DFT results

r2SCAN+rVV10 predicts that Au2GaBr6 (#15) has a states at Fermi level with spin-orbit coupling of 0.22 per eV per atom.
r²SCAN gives LaPdAu (P-62m) a states at Fermi level with spin-orbit coupling of 0.45 per eV per atom.